Simulation summary

Fm3̄m LiF(100)/Imma SiB₃(110) heterointerface, coincidence cell 2 by r2SCAN+rVV10 with HSE06 band edges → valence band offset of the film with respect to the substrate -5.70 eV, conduction band offset of the film with respect to the substrate 3.96 eV
FeGe₃Se₂Te₂ (Cm, No. 8) by DFT (PBEsol) (remark: not the ground state) → softest optical mode frequency at q = 0 (negative if unstable) 33.58 cm-1
Sc₂Se₅O₁₃ (P1̄, No. 2) by r2SCAN+rVV10 → energy above the ground-state hull 0.0 meV atom⁻¹, atomisation energy per atom 4.57 eV per atom, density 4.36 g/cm3
InGa3As4 (P-43m) by r2SCAN+rVV10 → theoretical Kane parameter Ep for the transition across the lowest direct bandgap 14.76 eV
FeRhPdMn (I4̄m2, No. 119) by DFT-LDA → average DOS within approximately ±0.2 eV of the Fermi level 0.889 states/eV per atom, average Fermi velocity 2.742 10⁵ m/s, highest spin moment of any atom 2.988 μB
Y₂Pd₂In (Immm, No. 71) by r2SCAN meta-GGA → ε″ (interband, 3 eV) 6.6, ε″ (interband, 5 eV) 8.5
SiNCl (Pca2₁, No. 29), (010) surface plane by r2SCAN meta-GGA → γ_surf 0.03 J/m2
BaYbCdSbP (Cmc2₁, No. 36) by r2SCAN+rVV10 → principal component of the electric field gradient at the antimony site -17.4 ×10²¹ V/m², asymmetry parameter of the electric field gradient at Sb 0.13, Sb quadrupolar coupling magnitude 229 MHz, position of the highest-frequency peak in the antimony NQR spectrum 68.3 MHz, principal component of the electric field gradient at the phosphorus site 5.19 ×10²¹ V/m², asymmetry parameter of the electric field gradient at P 0.17
SrLa₂HfO₆ (R3̄, No. 148) by r2SCAN meta-GGA → direction-averaged hole mass mh (harmonic mean) 1.702 mₑ, G_Hill 53.72 GPa, VRH Young's modulus 137.2 GPa, elastic stiffness c11 219.8 GPa, elastic stiffness c12 99.45 GPa
Zr₃Cu₃Al₂ (P6̄2m, No. 189) by r2SCAN meta-GGA → ρλ product along the least favorable axis 30.3 ×10⁻¹⁶ Ω m²
Ba₂MgS₃ (P3̄m1, No. 164) by r2SCAN meta-GGA → average volume per atom 27.4 Å3/atom
oxygen difluoride (Pnma, No. 62) by r2SCAN+rVV10 → energy separation ΔE to the next valence band 0.00 eV